{"compound": "NaLiBeF4", "space_group": "Pnma, no. 62", "method": "DFT (r2SCAN)", "density [g/cm³]": 2.54, "energy above competing phases [meV/atom]": -1, "cohesive energy [eV/atom]": 4.72}
{"compound": "CoCuAl6", "space_group": "Pmc21, no. 26", "method": "DFT (r2SCAN)", "density [g/cm³]": 4.04, "cohesive energy [eV/atom]": 4.00, "states at Fermi level [per eV per atom]": 0.275}
{"compound": "TlAgTiF7", "space_group": "P21, no. 4", "method": "r2SCAN+U", "density [g/cm³]": 5.38, "energy above competing phases [meV/atom]": 51}
{"compound": "Na2AgAs", "space_group": "Cmcm", "method": "DFT (r2SCAN)", "density [g/cm³]": 4.19, "energy above competing phases [meV/atom]": -56, "cohesive energy [eV/atom]": 2.45}
{"compound": "CsMg2Mn2As3", "space_group": "P4mm, no. 99", "method": "r2SCAN+rVV10", "density [g/cm³]": 4.30, "energy above competing phases [meV/atom]": 16, "cohesive energy [eV/atom]": 3.25}
{"compound": "H4SeO3I2", "space_group": "P1, no. 1", "method": "r2SCAN+D4", "density [g/cm³]": 3.42, "energy above competing phases [meV/atom]": 80}
{"compound": "Y2CoZn", "space_group": "Fm-3m, no. 225", "method": "DFT (PBE)", "density [g/cm³]": 6.02, "energy above competing phases [meV/atom]": 56, "cohesive energy [eV/atom]": 3.85, "states at Fermi level [per eV per atom]": 0.59}
{"compound": "caesium hexafluorophosphate", "space_group": "R-3, no. 148", "method": "DFT (r2SCAN)", "density [g/cm³]": 3.59, "energy above competing phases [meV/atom]": -229, "cohesive energy [eV/atom]": 4.18}
{"compound": "YIr2P2", "space_group": "P-3m1, no. 164", "method": "DFT (r2SCAN)", "density [g/cm³]": 10.32, "cohesive energy [eV/atom]": 6.10, "states at Fermi level [per eV per atom]": 0.45}
{"compound": "Zr2AsS2", "space_group": "R-3m, no. 166", "method": "r2SCAN+rVV10", "density [g/cm³]": 4.89, "energy above competing phases [meV/atom]": 78, "cohesive energy [eV/atom]": 5.81, "states at Fermi level [per eV per atom]": 0.42}
{"compound": "CdSnSeBr2", "space_group": "Cmcm, no. 63", "method": "r2SCAN+rVV10", "density [g/cm³]": 5.53, "energy above competing phases [meV/atom]": 9, "cohesive energy [eV/atom]": 2.90}
{"compound": "K2Pb2O3", "space_group": "I213, no. 199", "experiment": "density = 5.98 g/cm³ (cubic)", "method": "DFT (r2SCAN)", "density [g/cm³]": 5.96, "energy above competing phases [meV/atom]": -55, "cohesive energy [eV/atom]": 3.69}
{"compound": "anticotunnite dilithium sulfide", "experiment": "Li2S (Fm-3m): density = 1.66 g/cm³, cohesive energy = 247.9 kcal/mol", "method": "DFT (r2SCAN)", "density [g/cm³]": 1.77, "energy above competing phases [meV/atom]": 60, "cohesive energy [eV/atom]": 3.49}
{"compound": "InTiSBr5", "space_group": "P21", "method": "r2SCAN+rVV10", "density [g/cm³]": 4.31, "energy above competing phases [meV/atom]": 60, "cohesive energy [eV/atom]": 3.40}
{"compound": "MgNbB3H", "space_group": "Cmcm", "system": "no spin", "method": "DFT (r2SCAN)", "density [g/cm³]": 4.25, "cohesive energy [eV/atom]": 5.23, "states at Fermi level [per eV per atom]": 0.17}
{"compound": "NIBr", "space_group": "C2/m", "method": "r2SCAN+rVV10", "density [g/cm³]": 3.70, "energy above competing phases [meV/atom]": 31, "cohesive energy [eV/atom]": 2.61}
{"compound": "LaVF7", "space_group": "Pmmn", "method": "r2SCAN+rVV10", "density [g/cm³]": 4.74, "energy above competing phases [meV/atom]": 29, "cohesive energy [eV/atom]": 5.45}
{"compound": "osbornite (titanium(III) nitride)", "system": "(110)-plane biaxial strain: +1%", "experiment": "unstrained TiN (face-centred cubic, Fm-3m): density = 5.4 g/cm³ (298 K)", "method": "DFT (PBEsol)", "density [g/cm³]": 5.456, "mean distance to the nearest neighbour [Å]": 2.106, "shortest distance from Ti to its first shell of neighbours [Å]": 2.106, "longest distance from Ti to its first shell of neighbours [Å]": 2.123, "strain normal to the (110) plane [%]": -0.607}
{"compound": "LaPt2Al2", "space_group": "I4/mmm, no. 139", "method": "DFT (r2SCAN)", "density [g/cm³]": 9.83, "energy above competing phases [meV/atom]": -38, "cohesive energy [eV/atom]": 5.70, "states at Fermi level [per eV per atom]": 0.62}
{"compound": "LiCa2Pd2", "space_group": "Immm, no. 71", "method": "DFT (r2SCAN)", "density [g/cm³]": 4.65, "energy above competing phases [meV/atom]": -15, "cohesive energy [eV/atom]": 3.39, "states at Fermi level [per eV per atom]": 0.35}
{"compound": "BrF2", "space_group": "P1, no. 1", "method": "r2SCAN+rVV10", "density [g/cm³]": 3.71, "energy above competing phases [meV/atom]": 46, "cohesive energy [eV/atom]": 1.89}
{"compound": "BaCuCl", "space_group": "P4/nmm", "method": "DFT (r2SCAN)", "density [g/cm³]": 4.06, "energy above competing phases [meV/atom]": 424, "cohesive energy [eV/atom]": 3.48}
{"compound": "AgNi4O5", "space_group": "R-3m, no. 166", "method": "DFT (r2SCAN)", "density [g/cm³]": 7.02, "energy above competing phases [meV/atom]": 26, "cohesive energy [eV/atom]": 4.56}
{"compound": "Li4AgH3", "space_group": "I4mm, no. 107", "method": "vdW-DF3-opt2", "density [g/cm³]": 2.82, "energy above competing phases [meV/atom]": 69, "states at Fermi level [per eV per atom]": 0.09}
{"compound": "K4CaBi2", "space_group": "R-3m, no. 166", "method": "r2SCAN+rVV10", "density [g/cm³]": 3.68, "energy above competing phases [meV/atom]": 145, "cohesive energy [eV/atom]": 2.09}
{"compound": "Li2Y3Mn2Te8", "space_group": "P-3m1, no. 164", "method": "DFT (PBE)", "density [g/cm³]": 5.03, "cohesive energy [eV/atom]": 3.80, "states at Fermi level [per eV per atom]": 0.28}
{"compound": "RuIrO4", "space_group": "Cmmm, no. 65", "method": "DFT (r2SCAN)", "density [g/cm³]": 9.40, "cohesive energy [eV/atom]": 5.21, "states at Fermi level [per eV per atom]": 0.407}
{"compound": "B1 strontium monosulfide", "system": "-1% axial strain in the [001] direction", "experiment": "unstrained SrS (Fm-3m): density = 3.643 g/cm³", "method": "DFT (PBEsol)", "density [g/cm³]": 3.767, "mean distance to the nearest neighbour [Å]": 2.954, "shortest distance from Sr to its first shell of neighbours [Å]": 2.954, "longest distance from Sr to its first shell of neighbours [Å]": 2.988, "mean transverse strain [%]": 0.133}
{"compound": "YRuGa", "space_group": "Pnma, no. 62", "method": "DFT (r2SCAN)", "density [g/cm³]": 7.58, "energy above competing phases [meV/atom]": -28, "cohesive energy [eV/atom]": 5.03, "states at Fermi level [per eV per atom]": 0.71}
{"compound": "LuPdAl", "space_group": "P-62m, no. 189", "method": "DFT (r2SCAN)", "density [g/cm³]": 9.03, "energy above competing phases [meV/atom]": 17, "cohesive energy [eV/atom]": 4.91, "states at Fermi level [per eV per atom]": 0.57}
{"compound": "MgTa2S4", "space_group": "Pnnm, no. 58", "method": "DFT (r2SCAN)", "density [g/cm³]": 6.82, "energy above competing phases [meV/atom]": -3, "cohesive energy [eV/atom]": 5.59}
{"compound": "sodium stannite", "space_group": "P21/c, no. 14", "method": "r2SCAN+rVV10", "density [g/cm³]": 3.85, "energy above competing phases [meV/atom]": 161, "cohesive energy [eV/atom]": 3.77}